| Compound | Symmetry | Case | Functional | Electronic heat capacity coefficient γ [mJ/(mol K²)] |
|---|---|---|---|---|
| ScRhPtSn | I-4m2, No. 119 | (100) surface plane, 4.2 Å thick film | PBEsol+DMFT | 3.664 |
| BaCo2Si | P6_3/mmc, No. 194 | - | PBEsol+DMFT | 18.872 |